{"compound": "orthorhombic CsKNa2C4", "space_group": "Pmm2, #25", "method": "DFT-LDA", "mixing enthalpy with respect to Pmmn KNaC2 and Pmmn CsNaC2 [meV per atom]": 20.08}